First-principles data

Sr2Al2Br in R-3m; r2SCAN+rVV10; magnitude of e²qQ/h at the Al site: 2.87 MHz; highest nuclear quadrupole resonance frequency of aluminum: 0.861 MHz; electric field gradient Vzz at Br: -3.89 ×10²¹ V/m²; EFG asymmetry parameter η at the Br site: 0.00; magnitude of e²qQ/h at the Br site: 29.1 MHz; highest nuclear quadrupole resonance frequency of bromine: 14.5 MHz
hexagonal ordered Hf0.25Zr0.75 in P63/mmc, no. 194; DFT (r2SCAN); magnitude of e²qQ/h at the Zr site: 20.0 MHz; highest nuclear quadrupole resonance frequency of zirconium: 5.96 MHz
cubic CoSbTe in P213, no. 198; DFT (r2SCAN); magnitude of e²qQ/h at the Sb site: 401 MHz; highest nuclear quadrupole resonance frequency of antimony: 120 MHz; electric field gradient Vzz at Te: 11.5 ×10²¹ V/m²; EFG asymmetry parameter η at the Te site: 0.00
tetragonal Ba2PdAg3In4 intermetallic in P-4m2, no. 115; DFT (r2SCAN); magnitude of e²qQ/h at the Pd site: 100 MHz; highest nuclear quadrupole resonance frequency of palladium: 30.0 MHz